According to r²SCAN+rVV10, CsTbCdSe3 (Cmcm, #63) (at 300 K) has a single-grain lattice thermal conductivity κl (a axis, 100 nm grain) of 1.6 W/mK, a κL along b in a single 100 nm grain of 0.48 W/mK and a single-grain lattice thermal conductivity κl (c axis, 100 nm grain) of 1.1 W/mK.

According to r²SCAN+rVV10, YInSe3 (P3m1) (at 600 K) has a single-grain lattice thermal conductivity κl (a axis, 100 nm grain) of 2.8 W/mK, a κL along b in a single 100 nm grain of 2.8 W/mK and a single-grain lattice thermal conductivity κl (c axis, 100 nm grain) of 0.45 W/mK.

At the r²SCAN+rVV10 level, TlTbS2 (R-3m) (at 300 K) shows a single-grain lattice thermal conductivity κl (a axis, 100 nm grain) of 2.0 W/mK, a κL along b in a single 100 nm grain of 2.0 W/mK and a single-grain lattice thermal conductivity κl (c axis, 100 nm grain) of 0.90 W/mK.